Computed values

Mg₂Zr₃H₁₀ (R-3m)
functional: PBEsol
B0: 94 GPa

DyOsB₄ (Pbam)
functional: r2SCAN
D(EF): 0.13 per eV per atom

TaAu (P4/mmm), on the lattice of TaPt
functional: HSE06
DOS near EF (about ±0.2 eV): 0.507 states/eV per atom
avg. Fermi velocity vF: 7.997 10⁵ m/s

NdPdAs (P6₃/mmc), electron transport
functional: r2SCAN + SOC
remark: The undoped crystal's own electrons and holes change the coefficient by 10 μV/K or more up to 10²¹ per cm³ at 300 K, up to 10²¹ at 600 K and up to 10²¹ at 900 K, and the second set's often at heavier doping and lower temperature too. Those values hang on the overlap, and on giving electrons and holes the same relaxation time. r2SCAN can close a real gap. In the DFT code and without spin-orbit coupling, HSE06 gives these bands no gap
thermopower S with 1e+18 carriers/cm³ at 900 K: -15 μV K⁻¹
thermopower S with 1e+19 carriers/cm³ at 900 K: -15 μV K⁻¹
thermopower S with 1e+20 carriers/cm³ at 900 K: -18 μV K⁻¹
thermopower S with 1e+21 carriers/cm³ at 900 K: -39 μV K⁻¹

AcAg2BSeS3 (P1)
functional: PBEsol
V/N: 20.0 Å³/atom

Hf2ZrS2Te4 (C2/m)
functional: rMS-RPBEl
DOS near EF (about ±0.4 eV): 0.208 states/eV per atom

Ba₄Zr₃O₁₀ (I4/mmm), interstitial Zr
functional: r2SCAN with HSE06 band edges
(+4/+3) defect level above the top of the valence band: 4.14 eV
(+4/+3) defect level below the bottom of the conduction band: 0.54 eV

Pt₂Si(100) [I4/mmm]/TiSi₂(111) [Fddd] interface
functional: r2SCAN+rVV10
interfacial work of separation: 2.99 J/m2
shortest nearest-neighbour distance across the interface: 2.33 Å
work function of Pt₂Si minus that of TiSi₂: 0.740 eV